Computed values

Within MACE-MPA-0 (machine-learned potential), monoclinic MgZn3O4 [Cm] is found to have a cell volume of 394.9 Å³ and a number of formula units Z of 4.

monoclinic Hg3Se2Br2 [C2/m] was studied in vdW-DF2, where its volume of the conventional unit cell equals 1886 Å³ and its number of formula units Z equals 8.

Within HSE06, tetragonal LiSrP [P4/nmm] is found to have a unit cell volume of 129.6 Å³, a number of atoms in the cell of 6 and a volume per atom of 21.60 Å³.

Within r²SCAN, orthorhombic ZrTa4Mo [Amm2] is found to have a unit-cell volume (12 atoms) of 219.5 Å³.

orthorhombic Ru2Si [Pnma] was studied in r²SCAN, where its volume of the unit cell (Z = 4) equals 155.9 Å³ and its volume per atom equals 12.99 Å³.

AlSb [F-43m] was studied in HSE06, where its volume of the unit cell (Z = 4) equals 234.9 Å³ and its volume per atom equals 29.37 Å³.

tetragonal Ni2AgPb [P4/mmm] was studied in PBEsol, where its unit-cell volume equals 59.77 Å³ and its number of formula units Z equals 1.

Within r²SCAN, monoclinic Ag2P3 [C2/m] is found to have a unit cell volume (20 atoms) of 391.4 Å³.

Within PBEsol, FeCuIr4Al8 [Pmmm] is found to have a unit cell volume of 203.0 Å³, a number of formula units Z of 1 and a volume per atom of 14.50 Å³.

trigonal Mo2Ru2CN3 [P3m1] was studied in PBE, where its cell volume equals 83.67 Å³ and its number of atoms in the cell equals 8.

orthorhombic Mg2OS [Pmmn] was studied in r²SCAN, where its cell volume equals 110.9 Å³ and its number of formula units Z equals 2.

Within MS1, tetragonal NiCo2Ga3 [P4/mmm] is found to have a volume of the unit cell of 69.67 Å³ and a number of formula units Z of 1.

Within r²SCAN, orthorhombic LaYPd4 [Cmcm] is found to have a unit cell volume (Z = 4) of 487.2 Å³.

orthorhombic Al3GaPSb3 [Amm2] was studied in r2SCAN+D3(BJ), where its volume of the unit cell equals 425.7 Å³ and its number of atoms in the cell equals 16.

Within r²SCAN, orthorhombic Al5P3Sb2 [Imm2] is found to have a unit cell volume of 474.6 Å³, a number of formula units Z of 2 and a volume per atom of 23.73 Å³.

Within PET-OMat-S (machine-learned potential), rhombohedral In5Al2N5Sb2 [R3m] is found to have a cell volume (hexagonal axes, 42 atoms) of 791.3 Å³ and a volume per atom of 18.84 Å³.

orthorhombic MoCoSi [Pnma] was studied in PET-OMat-S (machine-learned potential), where its unit cell volume (Z = 4) equals 151.3 Å³.

Within PET-OMat-S (machine-learned potential), hexagonal ScCdGa [P-6m2] is found to have a conventional cell volume (Z = 1) of 60.15 Å³.

Within r²SCAN, rhombohedral Rb2Na3Lu5O10 [R-3m] is found to have a unit cell volume (hexagonal axes, 60 atoms) of 862.2 Å³.

Within r²SCAN, rhombohedral Zr3O [R32] is found to have a conventional cell volume (hexagonal axes, 48 atoms) of 863.0 Å³.

tetragonal Ba2ZnN2 [I4/mmm] was studied in r²SCAN, where its cell volume equals 224.9 Å³, its number of formula units Z equals 2 and its volume per atom equals 22.49 Å³.

Within optB86b-vdW, simple cubic P is found to have a unit cell volume of 14.71 Å³ and a number of atoms in the cell of 1.

Cd2Zr2Zn [I4/mmm] was studied in r²SCAN, where its unit cell volume equals 199.9 Å³, its number of formula units Z equals 2 and its volume per atom equals 19.99 Å³.

hexagonal Mg3Ir2PtIn3 [P-62m] was studied in LDA, where its unit cell volume (Z = 1) equals 153.2 Å³.

Within r²SCAN, CuGa3Cr8Se16 [P-4m2] is found to have a volume of the conventional unit cell (Z = 1) of 591.1 Å³.

Within r²SCAN, monoclinic Ca2LaYMg4Si4 [C2/m] is found to have a volume of the conventional unit cell of 541.4 Å³, a number of formula units Z of 2 and a volume per atom of 22.56 Å³.

Hg2CdSe3 [Cc] was studied in r2SCAN+rVV10, where its unit cell volume (Z = 4) equals 691.7 Å³.

Within SOGGA11, high-temperature hexagonal BaAl2O4 is found to have a conventional cell volume of 219.7 Å³ and a number of formula units Z of 2.

monoclinic CsNaZnTe2 [C2/c] was studied in r2SCAN+rVV10, where its unit-cell volume equals 718.0 Å³ and its number of formula units Z equals 4.

Within HSE06, tetragonal LuSF [P4/nmm] is found to have a unit cell volume of 92.72 Å³ and a number of atoms in the cell of 6.

Within PET-OMat-S (machine-learned potential), tetragonal Y2IrPdC [P4/mmm] is found to have a conventional cell volume (Z = 1) of 95.27 Å³.

Within PBEsol, monoclinic RhZn2Ga [P21/m] is found to have a cell volume of 110.8 Å³, a number of atoms in the cell of 8 and a volume per atom of 13.85 Å³.